Calculated properties

According to AM05, SrO2 in Cmcm (+1% biaxial strain in the (001) plane) has a calculated E_gap of 2.55 eV.
According to PET-OMat-S (machine-learned potential), B2NP in P-4m2 has a volume per atom of 8.6 Å³/atom.
According to r²SCAN, Pd8SnAs2 in P-1 has a bulk modulus B of 157 GPa.
At the r²SCAN and r²SCAN+rVV10 level, AlInS3 in No. 36 shows a largest electro-optic tensor element r_ij of 2.19 pm/V, a maximum electro-optic figure of merit n³r of 40.0 pm/V and a largest n³r divided by the dielectric constant along the field of 2.99 pm/V.
At the r²SCAN level, Ag3RhF6 in P21/c shows a calculated E_gap of 1.37 eV.
At the HSE06 level, PdTl2BrCl3 in No. 38 shows a calculated E_gap of 1.73 eV.
At the HSE06 level, Sn2GaAg in No. 123 shows a frequency of the lowest Γ-point optical mode (negative values denote imaginary frequencies) of 33.78 cm^-1.
At the r²SCAN level, the (100) facet of monoclinic dysprosium oxide (outermost layer DyO, subsurface O and, on the other side, outermost layer O, subsurface Dy) shows an average surface energy of 1.35 J m-2, an occupied surface-state level above the bulk VBM of 0.23 eV, an empty surface state depth below E_C of 0.92 eV and an azimuthally averaged mean surface stress (tensile > 0) of 0.9 N/m.
According to HSEsol, SnAl3LiSb2 in No. 44 has a volume per atom of 25.7 Å³/atom.
According to r²SCAN, GaZn3B6PO12 in No. 160 has an electron Fröhlich coupling constant of 1.64, an E_b (electron polaron) of 142 meV, a polaron-renormalized electron effective mass of 0.80 mₑ, a Fröhlich α (holes) of 4.33 and a hole-polaron binding energy E_b of 392 meV.
According to r²SCAN+rVV10 with HSE06 band edges, Fm-3m BaO(100) on Pmc21 AlInN2(100) [wurtzite (11-20)] has a barrier height for holes going from BaO to AlInN2 of -1.66 eV and a barrier height for electrons going from AlInN2 to BaO of -0.953 eV.
At the r²SCAN level, Cu2Pt6B in No. 225 shows an unscreened Drude ħω_p of 4.80 eV, a plasmonic quality factor −ε_1/ε_2 at 633 nm of 0.73, a solar absorptivity of the opaque material of 30 %, a luminous transmittance T_lum for a 10 nm thin film of 26 % and a mean imaginary part of the interband dielectric function from 800 to 2500 nm of 61.